Mg4Te3Se (R3m, #160) by r2SCAN+rVV10 -> nearest-neighbour bond length d(Mg–Se) 2.57 Å, nearest-neighbour bond length d(Mg–Te) 2.76 Å
FrCrMo2O8 (P-3m1, #164) by r2SCAN+U -> max. atomic-sphere spin moment m_s 2.37 μB
C14H8I2N4 (P21/c, #14) by r2SCAN+rVV10 -> energy above the convex hull 462 meV atom⁻¹, energy of cohesion 5.07 eV atom⁻¹, density 2.15 g cm⁻³, formation energy E_f calculated with spin–orbit coupling (SOC) 0.246 eV atom⁻¹
FeGaF6 (R-3, #148) by r2SCAN+U -> mean force-constant self-term for Fe 331 N/m, mean force-constant self-term for Ga 356 N/m, mean force-constant self-term for F 142 N/m
LaY2N3 (P61, #169) by DFT (r2SCAN) -> formation enthalpy -1.70 eV atom⁻¹
LaNiGe2 (Cmcm) by DFT (r2SCAN) -> stiffness coefficient c44 69.3 GPa, stiffness coefficient c55 51.9 GPa, stiffness coefficient c66 65.5 GPa
BaCuScTe2Se (Cmcm, #63), N on the Te site (N_Te), at the chemical potential limit most favorable to the defect by r2SCAN+rVV10 with HSE06 band edges -> formation energy with the Fermi level at midgap 2.23 eV
Cu2In (P4/nmm, #129) by DFT (PBEsol) -> formation enthalpy 0.05 eV atom⁻¹; vs experiment: Cu2In (η, P63/mmc): formation enthalpy = -24 kJ/mol, or -0.0829 eV/atom
Ta2VC2 (R-3m, #166) by DFT (r2SCAN) -> unscreened Drude plasma energy 5.00 eV, lowest principal unscreened plasma frequency 4.72 eV, energy of the lowest plasmon mode 8.85 eV, opaque-surface solar absorptance α_sol 43 %, daylight transmission at 10 nm thickness 20 %, spectral extent of optical hyperbolicity 0.00 eV
Ba2MgO3 (Immm, #71) by rigid-ion Morse (force field) (remark: without LO-TO splitting) -> highest phonon wavenumber at q = 0 (without LO–TO splitting) 461 cm⁻¹
Ba3Ca2Si2N6 (C2/c, #15) by DFT (r2SCAN) -> density 4.69 g cm⁻³, E_hull (compound itself excluded from the hull) -35 meV atom⁻¹, energy of cohesion 4.95 eV atom⁻¹
Sr2ZnBiP (P21/m, #11), C on the P site (C_P), at the chemical potential limit most favorable to the defect by r2SCAN+rVV10 with HSE06 band edges -> formation energy with the Fermi level at midgap 2.55 eV
Y2SiCrO8 (I-4) by DFT (r2SCAN) -> energy at which optical absorption first reaches 10 per micrometre 2.085 eV, R(589 nm) 21.02 %, RI at 589 nm 2.587, k (589 nm) 0.485, RI at 193 nm 2.264, k (193 nm) 0.559
KEuCr2O8 (C2/m, #12), 151Eu Mössbauer spectrum by DFT (r2SCAN) -> isomer shift (IS) at the Eu site relative to EuF3 1.6 mm/s
NaGdAs2O7 (C2, #5) by DFT (r2SCAN) -> calculated minimum direct energy gap 4.45 eV
Mg2ZnTeO6 (R3) by DFT (r2SCAN) -> average phonon frequency of the Mg atoms 333 cm⁻¹, average phonon frequency of the Zn atoms 165 cm⁻¹, average phonon frequency of the Te atoms 262 cm⁻¹, average phonon frequency of the O atoms 469 cm⁻¹